According to DFT (r2SCAN), Zr₃Tc₂Tl (P3̄m1) has a unit cell volume of 115.4 Å³, a number of atoms in the cell of 6 and a volume per atom of 19.23 Å³.
At the PBE+D3 level, rock-salt silver monochloride (remark: doubtful) shows a volume of the conventional unit cell of 169.1 Å³ and a number of formula units Z of 4.
At the DFT (r2SCAN) level, Y₂Nb₄In₃C₃ (C2/c) shows a unit cell volume of 842.4 Å³, a number of atoms in the cell of 48 and a volume per atom of 17.55 Å³.
At the vdW-DF3-opt1 level, ordered Ti₀.₂₅Zr₀.₇₅ (Pm3̄m) shows a cell volume V (4 atoms) of 83.73 Å³.